DFT results

DFT (r2SCAN) run on LaScSi4 [Pbam] finished: plasma frequency = 2.88 eV, √⟨v_F²⟩ = 4.13 ×10⁵ m/s, interconnect figure of merit ρλ = 26.7 ×10⁻¹⁶ Ω m², lowest plasma frequency ω_p = 2.29 eV, ħω_p (max) = 3.23 eV, resistivity–mean free path product along the best axis = 22.8 ×10⁻¹⁶ Ω m²
DFT (r2SCAN) run on Hf3Zr2Ge4 [P2_1/c] finished: plasma frequency = 2.69 eV, √⟨v_F²⟩ = 3.07 ×10⁵ m/s, interconnect figure of merit ρλ = 22.5 ×10⁻¹⁶ Ω m², lowest plasma frequency ω_p = 2.26 eV, ħω_p (max) = 2.97 eV, resistivity–mean free path product along the best axis = 19.1 ×10⁻¹⁶ Ω m²
DFT (r2SCAN) run on Sc2SiC [C2/c] finished: plasma frequency = 1.68 eV, √⟨v_F²⟩ = 4.24 ×10⁵ m/s, interconnect figure of merit ρλ = 83.4 ×10⁻¹⁶ Ω m², lowest plasma frequency ω_p = 0.92 eV, ħω_p (max) = 2.37 eV, resistivity–mean free path product along the best axis = 48.4 ×10⁻¹⁶ Ω m²
DFT (r2SCAN) run on Y2Co2Ga [Cmmm] finished: plasma frequency = 3.03 eV, √⟨v_F²⟩ = 4.10 ×10⁵ m/s, interconnect figure of merit ρλ = 23.3 ×10⁻¹⁶ Ω m², lowest plasma frequency ω_p = 2.28 eV, ħω_p (max) = 3.96 eV, resistivity–mean free path product along the best axis = 14.6 ×10⁻¹⁶ Ω m²
DFT (r2SCAN) run on Mn2Pd9Bi [P4/mmm] finished: plasma frequency = 3.55 eV, √⟨v_F²⟩ = 3.53 ×10⁵ m/s, interconnect figure of merit ρλ = 16.4 ×10⁻¹⁶ Ω m², lowest plasma frequency ω_p = 3.40 eV, ħω_p (max) = 3.62 eV, resistivity–mean free path product along the best axis = 15.7 ×10⁻¹⁶ Ω m²
DFT (r2SCAN) run on Fe3GeN [P-4m2] finished: plasma frequency = 1.67 eV, √⟨v_F²⟩ = 1.76 ×10⁵ m/s, interconnect figure of merit ρλ = 34.3 ×10⁻¹⁶ Ω m², lowest plasma frequency ω_p = 1.32 eV, ħω_p (max) = 1.82 eV, resistivity–mean free path product along the best axis = 29.4 ×10⁻¹⁶ Ω m²
DFT (r2SCAN) run on Ba2AuGa3Al4 [P-4m2] finished: plasma frequency = 3.90 eV, √⟨v_F²⟩ = 6.10 ×10⁵ m/s, interconnect figure of merit ρλ = 21.6 ×10⁻¹⁶ Ω m², lowest plasma frequency ω_p = 2.34 eV, ħω_p (max) = 4.48 eV, resistivity–mean free path product along the best axis = 17.0 ×10⁻¹⁶ Ω m²
DFT (r2SCAN) run on TiPdAuIn [F-43m] finished: plasma frequency = 4.33 eV, √⟨v_F²⟩ = 4.73 ×10⁵ m/s, interconnect figure of merit ρλ = 12.8 ×10⁻¹⁶ Ω m²
DFT (r2SCAN) run on Ca2NiSn6 [Amm2] finished: plasma frequency = 4.54 eV, √⟨v_F²⟩ = 7.04 ×10⁵ m/s, interconnect figure of merit ρλ = 18.2 ×10⁻¹⁶ Ω m², lowest plasma frequency ω_p = 2.11 eV, ħω_p (max) = 5.53 eV, resistivity–mean free path product along the best axis = 12.8 ×10⁻¹⁶ Ω m²
DFT (r2SCAN) run on Ta2MoZn [P4/mmm] finished: plasma frequency = 3.58 eV, √⟨v_F²⟩ = 5.21 ×10⁵ m/s, interconnect figure of merit ρλ = 20.8 ×10⁻¹⁶ Ω m², lowest plasma frequency ω_p = 3.55 eV, ħω_p (max) = 3.63 eV, resistivity–mean free path product along the best axis = 20.4 ×10⁻¹⁶ Ω m²
DFT (r2SCAN) run on Ti2Ni9Sb [P4/mmm] finished: plasma frequency = 2.01 eV, √⟨v_F²⟩ = 2.21 ×10⁵ m/s, interconnect figure of merit ρλ = 28.9 ×10⁻¹⁶ Ω m², lowest plasma frequency ω_p = 1.52 eV, ħω_p (max) = 2.21 eV, resistivity–mean free path product along the best axis = 23.7 ×10⁻¹⁶ Ω m²
DFT (r2SCAN) run on Ca3Cu4Si4 [Immm] finished: plasma frequency = 3.88 eV, √⟨v_F²⟩ = 4.72 ×10⁵ m/s, interconnect figure of merit ρλ = 16.5 ×10⁻¹⁶ Ω m², lowest plasma frequency ω_p = 3.56 eV, ħω_p (max) = 4.37 eV, resistivity–mean free path product along the best axis = 13.4 ×10⁻¹⁶ Ω m²